First-principles data

At the r2SCAN with HSE06 band edges level, a H interstitial (H(i)) in O6Sr3W (#148) (defect formation energy minimized over growth conditions) shows a formation energy at the VBM for charge state +1 of -2.22 eV, a formation energy at the VBM for charge state 0 of 1.42 eV and a formation energy at the VBM for charge state -1 of 5.17 eV.
At the DFT-r2SCAN level, Al2Pt9Sc (#123) shows a CIELAB lightness L* of 82, an a* value of -2, a CIELAB b* (+ yellow, − blue) of -3 and a chroma C* of 4.